First-principles data

We ran DFT-r2SCAN on CuBe (Pm-3m) (remark: metallic, and in good metals electrons carry most of the heat) and found that its carrier thermal conductivity at 300 K according to the Wiedemann–Franz law is 190 W/(m K), its Pugh's ratio B/G is 1.93, its longitudinal elastic wave velocity (vl) is 6.46 km s⁻¹, its vt is 3.57 km s⁻¹, its mean acoustic wave velocity is 3.98 km s⁻¹, its Debye temperature is 559 K and its amorphous limit of the lattice thermal conductivity is 1.7 W/(m K).

We ran DFT-r2SCAN on LaMg₂Si₂ (P4/mmm) (remark: metallic, and in good metals electrons carry most of the heat) and found that its carrier thermal conductivity at 300 K according to the Wiedemann–Franz law is 35 W/(m K), its Pugh's ratio B/G is 1.29, its longitudinal elastic wave velocity (vl) is 6.15 km s⁻¹, its vt is 3.80 km s⁻¹, its mean acoustic wave velocity is 4.19 km s⁻¹, its Debye temperature is 447 K and its amorphous limit of the lattice thermal conductivity is 0.98 W/(m K).

When HfPt6Ga (P4/mmm) is calculated with DFT-r2SCAN (remark: metallic, and in good metals electrons carry most of the heat), the carrier thermal conductivity at 300 K according to the Wiedemann–Franz law is 24 W/(m K), the Pugh's ratio B/G is 2.78, the longitudinal elastic wave velocity (vl) is 4.34 km s⁻¹, the vt is 2.14 km s⁻¹, the mean acoustic wave velocity is 2.40 km s⁻¹, the Debye temperature is 286 K and the amorphous limit of the lattice thermal conductivity is 0.77 W/(m K).

When α-AuTi (T = 300 K) is calculated with DFT-r2SCAN (remark: metallic, and in good metals electrons carry most of the heat; the lattice part leaves out scattering by electrons, so may be too high), the carrier thermal conductivity at 300 K according to the Wiedemann–Franz law is 46 W/(m K), the lattice thermal conductivity along the a axis is 12 W/(m K), the LTC along the b-axis is 12 W/(m K) and the κL along c is 9.3 W/(m K).

We ran DFT-r2SCAN on GeSSc₂ (R3̄m) (remark: metallic, and in good metals electrons carry most of the heat) and found that its carrier thermal conductivity at 300 K according to the Wiedemann–Franz law is 28 W/(m K), its Pugh's ratio B/G is 1.66, its longitudinal elastic wave velocity (vl) is 6.09 km s⁻¹, its vt is 3.52 km s⁻¹, its mean acoustic wave velocity is 3.91 km s⁻¹, its Debye temperature is 433 K and its amorphous limit of the lattice thermal conductivity is 1.0 W/(m K).

We ran DFT-r2SCAN on MoNbZr (Imma) (remark: metallic, and in good metals electrons carry most of the heat) and found that its carrier thermal conductivity at 300 K according to the Wiedemann–Franz law is 30 W/(m K), its Pugh's ratio B/G is 3.25, its longitudinal elastic wave velocity (vl) is 5.43 km s⁻¹, its vt is 2.53 km s⁻¹, its mean acoustic wave velocity is 2.85 km s⁻¹, its Debye temperature is 317 K and its amorphous limit of the lattice thermal conductivity is 0.82 W/(m K).

We ran DFT-r2SCAN on GaPdZr₄ (I422) (remark: metallic, and in good metals electrons carry most of the heat) and found that its carrier thermal conductivity at 300 K according to the Wiedemann–Franz law is 7.1 W/(m K), its Pugh's ratio B/G is 7.11, its longitudinal elastic wave velocity (vl) is 4.38 km s⁻¹, its vt is 1.51 km s⁻¹, its mean acoustic wave velocity is 1.71 km s⁻¹, its Debye temperature is 187 K and its amorphous limit of the lattice thermal conductivity is 0.55 W/(m K).

When marcasite-type N₂Ru is calculated with DFT-r2SCAN (remark: metallic, and in good metals electrons carry most of the heat), the carrier thermal conductivity at 300 K according to the Wiedemann–Franz law is 23 W/(m K), the Pugh's ratio B/G is 1.72, the longitudinal elastic wave velocity (vl) is 8.32 km s⁻¹, the vt is 4.76 km s⁻¹, the mean acoustic wave velocity is 5.29 km s⁻¹, the Debye temperature is 758 K and the amorphous limit of the lattice thermal conductivity is 2.3 W/(m K).

We ran DFT-r2SCAN on AuGeIn₂Sr (I4mm) (remark: metallic, and in good metals electrons carry most of the heat) and found that its carrier thermal conductivity at 300 K according to the Wiedemann–Franz law is 41 W/(m K), its Pugh's ratio B/G is 2.41, its longitudinal elastic wave velocity (vl) is 3.44 km s⁻¹, its vt is 1.78 km s⁻¹, its mean acoustic wave velocity is 1.99 km s⁻¹, its Debye temperature is 204 K and its amorphous limit of the lattice thermal conductivity is 0.46 W/(m K).

We ran DFT-r2SCAN on Nb₃V (Fm3̄m) (remark: metallic, and in good metals electrons carry most of the heat) and found that its carrier thermal conductivity at 300 K according to the Wiedemann–Franz law is 25 W/(m K), its Pugh's ratio B/G is 3.91, its longitudinal elastic wave velocity (vl) is 5.15 km s⁻¹, its vt is 2.25 km s⁻¹, its mean acoustic wave velocity is 2.54 km s⁻¹, its Debye temperature is 293 K and its amorphous limit of the lattice thermal conductivity is 0.80 W/(m K). Experiment gives Nb0.75V0.25 (alloy, Im-3m) a Debye temperature of 278 K (calorimetric).

When ordered Hf₀.₅Zr₀.₅GeSb (P4mm) is calculated with DFT-r2SCAN (remark: metallic, and in good metals electrons carry most of the heat), the carrier thermal conductivity at 300 K according to the Wiedemann–Franz law is 33 W/(m K), the Pugh's ratio B/G is 1.34, the longitudinal elastic wave velocity (vl) is 4.95 km s⁻¹, the vt is 3.03 km s⁻¹, the mean acoustic wave velocity is 3.34 km s⁻¹, the Debye temperature is 361 K and the amorphous limit of the lattice thermal conductivity is 0.81 W/(m K).

We ran DFT-r2SCAN on V2MoPd (P4/nmm) (remark: metallic, and in good metals electrons carry most of the heat) and found that its carrier thermal conductivity at 300 K according to the Wiedemann–Franz law is 33 W/(m K), its Pugh's ratio B/G is 4.15, its longitudinal elastic wave velocity (vl) is 5.61 km s⁻¹, its vt is 2.39 km s⁻¹, its mean acoustic wave velocity is 2.71 km s⁻¹, its Debye temperature is 332 K and its amorphous limit of the lattice thermal conductivity is 0.98 W/(m K).

When YNi2Cu4 (I4/mmm) is calculated with DFT-r2SCAN (remark: metallic, and in good metals electrons carry most of the heat), the carrier thermal conductivity at 300 K according to the Wiedemann–Franz law is 56 W/(m K), the Pugh's ratio B/G is 2.81, the longitudinal elastic wave velocity (vl) is 5.06 km s⁻¹, the vt is 2.48 km s⁻¹, the mean acoustic wave velocity is 2.79 km s⁻¹, the Debye temperature is 351 K and the amorphous limit of the lattice thermal conductivity is 0.99 W/(m K).

We ran DFT-r2SCAN on CuIr₂Sc₃ (Cmmm) (remark: metallic, and in good metals electrons carry most of the heat) and found that its carrier thermal conductivity at 300 K according to the Wiedemann–Franz law is 58 W/(m K), its Pugh's ratio B/G is 2.41, its longitudinal elastic wave velocity (vl) is 4.85 km s⁻¹, its vt is 2.50 km s⁻¹, its mean acoustic wave velocity is 2.80 km s⁻¹, its Debye temperature is 326 K and its amorphous limit of the lattice thermal conductivity is 0.84 W/(m K).

When ordered NiGe₀.₂₅Si₀.₇₅ (P2₁/m) (T = 300 K) is calculated with DFT-r2SCAN (remark: metallic, and in good metals electrons carry most of the heat; the lattice part leaves out scattering by electrons, so may be too high), the electronic contribution to the thermal conductivity (WF law, PBEsol, 300 K) is 74 W/(m K), the κph is 7.9 W/(m K), the lattice thermal conductivity without isotope scattering is 8.0 W/(m K), the polycrystalline lattice thermal conductivity (100 nm grain size) is 5.1 W/(m K), the lattice thermal diffusivity is 2.6 mm²/s, the isochoric heat capacity per unit volume is 3.00 MJ/(m³ K) and the heat-capacity-weighted anharmonic phonon linewidth as a percentage of frequency is 1.2.

We ran DFT-r2SCAN on Al₂BaCu (Cmcm) (remark: metallic, and in good metals electrons carry most of the heat) and found that its carrier thermal conductivity at 300 K according to the Wiedemann–Franz law is 27 W/(m K), its Pugh's ratio B/G is 1.54, its longitudinal elastic wave velocity (vl) is 4.56 km s⁻¹, its vt is 2.69 km s⁻¹, its mean acoustic wave velocity is 2.98 km s⁻¹, its Debye temperature is 309 K and its amorphous limit of the lattice thermal conductivity is 0.67 W/(m K).

When Au₃Li (Pm3̄m) is calculated with DFT-r2SCAN (remark: metallic, and in good metals electrons carry most of the heat), the carrier thermal conductivity at 300 K according to the Wiedemann–Franz law is 91 W/(m K), the Pugh's ratio B/G is 4.83, the longitudinal elastic wave velocity (vl) is 3.09 km s⁻¹, the vt is 1.24 km s⁻¹, the mean acoustic wave velocity is 1.41 km s⁻¹, the Debye temperature is 165 K and the amorphous limit of the lattice thermal conductivity is 0.48 W/(m K).

We ran DFT-r2SCAN on W2Mo (Fmmm) (remark: metallic, and in good metals electrons carry most of the heat) and found that its carrier thermal conductivity at 300 K according to the Wiedemann–Franz law is 130 W/(m K), its Pugh's ratio B/G is 2.03, its longitudinal elastic wave velocity (vl) is 5.58 km s⁻¹, its vt is 3.04 km s⁻¹, its mean acoustic wave velocity is 3.39 km s⁻¹, its Debye temperature is 403 K and its amorphous limit of the lattice thermal conductivity is 1.0 W/(m K).

When kotulskite (PdTe) (P6₃/mmc) (T = 300 K) is calculated with DFT-r2SCAN (remark: metallic, and in good metals electrons carry most of the heat; the lattice part leaves out scattering by electrons, so may be too high), the carrier thermal conductivity at 300 K according to the Wiedemann–Franz law is 26 W/(m K), the lattice thermal conductivity along the a axis is 1.1 W/(m K), the LTC along the b-axis is 1.1 W/(m K) and the κL along c is 1.6 W/(m K).